Q: What does r2SCAN+U give for triclinic Ca$_2$Cu$_6$Pt$_7$AuO$_{24}$ (P$\bar{1}$, #2)?
A: The mass per unit volume is 9.44 g/cm3, the E$_{hull}$ (compound itself excluded from the hull) is 43 meV/atom and the DOS at E$_F$ is 0.28 per eV per atom.

Task: estimate the DFT (r2SCAN) result for trigonal ScMgNi$_5$ (P3m1, #156).
Answer: mass per unit volume 6.70 g/cm3, E$_{hull}$ (compound itself excluded from the hull) 12 meV/atom, crystal binding energy relative to isolated atoms 4.46 eV atom⁻¹ and DOS at E$_F$ 0.70 per eV per atom